Computed values

cubic MgCr$_{2}$Te$_{4}$ (#227) / HSE06+D3 / magnetic moment: 6.00 μB/formula unit
rhombohedral KC$_{4}$N$_{3}$ (#155) / HSE06+D3 / magnetic moment: 0.00 μB/formula unit
trigonal FeI$_{2}$ (#164) / r²SCAN (remark: in its own antiferromagnetic order) / magnetic moment: 0.00 μB/formula unit
tetragonal FeCo$_{7}$ (#123) / r²SCAN / magnetic moment: 15.53 μB/formula unit
monoclinic GaCrO$_{3}$ (#12) / r2SCAN+U / magnetic moment: 0.00 μB/formula unit
tetragonal Fe$_{5}$Al$_{4}$Si (#123) / PBEsol+SOC / magnetic moment: 2.46 μB/formula unit
MnAu2Zn (P4/mmm) / r²SCAN / magnetic moment: 0.00 μB/formula unit
orthorhombic MnFe$_{2}$Co (#65) / PBEsol (remark: another spin order may be lower) / magnetic moment: 7.07 μB/formula unit
triclinic Ag$_{8}$Ga$_{7}$AlSe$_{8}$S$_{8}$ (#1) / r2SCANh / magnetic moment: 0.00 μB/formula unit
tetragonal LiSiBO$_{4}$ (#82) / PBE / magnetic moment: 0.00 μB/formula unit
monoclinic Fe$_{2}$Ir (#12) / LDA / magnetic moment: 5.39 μB/formula unit
cubic NaAg$_{3}$S$_{2}$ (#227) / r²SCAN / magnetic moment: 0.00 μB/formula unit
orthorhombic GdB$_{2}$C (#51) / r²SCAN / magnetic moment: 0.00 μB/formula unit
tetragonal SrSiAs$_{2}$ (#122) / r2SCAN+rVV10 / magnetic moment: 0.00 μB/formula unit
orthorhombic LaAg$_{10}$Al$_{2}$ (#69) / r²SCAN / magnetic moment: 0.00 μB/formula unit
monoclinic CdMnS$_{2}$ (#8) / mBJ / magnetic moment: 0.00 μB/formula unit
monoclinic BiBO$_{3}$ (#13) / HSE06+D3 / magnetic moment: 0.00 μB/formula unit
L21 Cu$_{2}$MnAl / r²SCAN / magnetic moment: 3.78 μB/formula unit
tetragonal Mo$_{2}$Ag$_{2}$CoAl$_{3}$ (#99) / LDA (remark: another spin order may be lower) / magnetic moment: 1.68 μB/formula unit
tetragonal SrPr$_{2}$Sc$_{2}$O$_{7}$ (#139) / r²SCAN (remark: 4f moments left out) / magnetic moment: 0.00 μB/formula unit
orthorhombic Rb$_{2}$Se$_{3}$ (#36) / r²SCAN / magnetic moment: 0.00 μB/formula unit
orthorhombic Co$_{2}$PdNi (#65) / PW91 (remark: another spin order may be lower) / magnetic moment: 4.52 μB/formula unit
trigonal W$_{2}$VTe$_{4}$Se$_{2}$ (#156) / LDA (remark: another spin order may be lower) / magnetic moment: 0.64 μB/formula unit
tetragonal RbKLuTaO$_{5}$ (#129) / r²SCAN / magnetic moment: 0.00 μB/formula unit
tetragonal Mn$_{2}$BC$_{2}$ (#139) / r²SCAN / magnetic moment: 0.00 μB/formula unit
trigonal LiZnAlF$_{6}$ (#163) / r²SCAN / magnetic moment: 0.00 μB/formula unit
hexagonal CsAu (#189) / r²SCAN / magnetic moment: 0.00 μB/formula unit
tetragonal PrCoGe (#129) / HSE06 (remark: other calculations of this phase find no net moment) / magnetic moment: 2.46 μB/formula unit
AgCuCdSiTe4 (I-4) / HSE06 / magnetic moment: 0.00 μB/formula unit
Eu5CuPb3 (P63/mcm) / PBE+U (remark: another spin order may be lower) / magnetic moment: 36.02 μB/formula unit
trigonal BaNi$_{4}$O$_{8}$ (#164) / r2SCAN+U / magnetic moment: 0.00 μB/formula unit
trigonal Eu$_{2}$MgH$_{6}$ (#164) / WC / magnetic moment: 14.00 μB/formula unit